DFT results

Within r²SCAN, tetragonal Ag3Al5 [P4mm] is found to have a cell volume of 130.3 Å³ and a number of formula units Z of 1.

Cd4TeS3 [P-43m] was studied in GGA-PBEsol, where its cell volume equals 215.8 Å³ and its number of atoms in the cell equals 8.

Within HSEsol, MgPt2Zn3 [Cmmm] is found to have a cell volume (12 atoms) of 191.2 Å³.

Within PET-OMat-S (machine-learned potential), cubic Tm3PbGe [Pm-3m] is found to have a cell volume of 150.3 Å³ and a number of atoms in the cell of 5.

hexagonal Ca2Zn2SiGe [P-6m2] was studied in r²SCAN, where its cell volume equals 128.2 Å³ and its number of formula units Z equals 1.

Within PET-MAD-S 1.6 (machine-learned potential), In4PbS3 [I4/mmm] is found to have a cell volume (16 atoms) of 392.1 Å³ and a volume per atom of 24.50 Å³.

trigonal Ge3S2Se [P-3m1] was studied in PET-OMAD-S (machine-learned potential), where its cell volume (12 atoms) equals 237.8 Å³ and its volume per atom equals 19.82 Å³.

Within SevenNet-0+D3(BJ) (machine-learned potential), wurtzite ZnS [P63mc] is found to have a cell volume of 78.10 Å³, a number of formula units Z of 2 and a volume per atom of 19.53 Å³.

Within rigid-ion Morse (force field), tetragonal TiSnO4 [I41md] is found to have a cell volume (24 atoms) of 269.4 Å³ and a volume per atom of 11.23 Å³.

Within r²SCAN, rhombohedral manganese metasilicate [R-3] is found to have a cell volume (hexagonal axes) of 283.8 Å³ and a number of atoms in the cell of 30.

Within PET-MAD-S 1.6+D3(BJ) (machine-learned potential), monoclinic Ge3SiO8 [P2/m] is found to have a cell volume of 106.4 Å³ and a number of formula units Z of 1.

Within MACE-MPA-0+D3(BJ) (machine-learned potential), W3MoS4Te2Se2 [Pm] is found to have a cell volume of 240.4 Å³ and a number of formula units Z of 1.

Cu3Au-type Pt3Sn was studied in GGA-PBEsol, where its cell volume (Z = 1) equals 64.29 Å³.

tetragonal Na2SrBiF [P4/mmm] was studied in DFT-LDA, where its cell volume equals 112.7 Å³ and its number of atoms in the cell equals 5.

Within r²SCAN, monoclinic Ca3Au3Al [C2/m] is found to have a cell volume of 673.4 Å³ and a number of atoms in the cell of 28.

Within HISS, Hg5Se2Te3 [R3m] is found to have a cell volume (hexagonal axes) of 966.7 Å³, a number of formula units Z of 3 and a volume per atom of 32.22 Å³.

monoclinic La8Mg2Al [C2/m] was studied in r²SCAN, where its cell volume (22 atoms) equals 740.5 Å³.

orthorhombic Y3AsSb2 [Fmmm] was studied in r²SCAN, where its cell volume (Z = 4) equals 676.3 Å³.

rhombohedral LiSbS2 [R-3] was studied in HSE06+D3, where its cell volume (hexagonal axes, 72 atoms) equals 1428 Å³.

Within r²SCAN, Cu2MnAl Heusler alloy is found to have a cell volume of 206.1 Å³, a number of atoms in the cell of 16 and a volume per atom of 12.88 Å³.

orthorhombic CdZnNI [Pnma] was studied in r²SCAN, where its cell volume (16 atoms) equals 365.6 Å³.

IrTeBr [R3m] was studied in rVV10, where its cell volume (hexagonal axes) equals 239.3 Å³, its number of formula units Z equals 3 and its volume per atom equals 26.59 Å³.

Within r²SCAN, tetragonal Nb3Te2 [I4/mmm] is found to have a cell volume (Z = 2) of 233.2 Å³.

LaPtGa3 [Fmm2] was studied in SevenNet-l3i5 (machine-learned potential), where its cell volume equals 409.5 Å³ and its number of formula units Z equals 4.

Within r²SCAN, GaFeN2 [P-4m2] is found to have a cell volume (Z = 1) of 42.38 Å³.

Within r²SCAN, tetragonal Sc4ZrPd5 [P4/mmm] is found to have a cell volume of 180.1 Å³ and a number of atoms in the cell of 10.

orthorhombic Cs2MgCdAg2S4 [C222] was studied in r²SCAN, where its cell volume equals 563.6 Å³ and its number of formula units Z equals 2.

tetragonal strontium peroxide [I4/mmm] was studied in r2SCAN+rVV10, where its cell volume (6 atoms) equals 82.26 Å³.

tetragonal Sc2PBr3 [P4/mmm] was studied in revPBE, where its cell volume equals 158.1 Å³ and its number of formula units Z equals 1.

Within r2SCAN+U, monoclinic Ca4MgFe8O17 [C2] is found to have a cell volume of 701.4 Å³ and a number of formula units Z of 2.

Within PET-MAD-S 1.6 (machine-learned potential), Cd3Se2Te [P3m1] is found to have a cell volume (Z = 2) of 371.0 Å³ and a volume per atom of 30.91 Å³.

Within r²SCAN, cubic Sr2TiRuO6 [Fm-3m] is found to have a cell volume (40 atoms) of 480.4 Å³.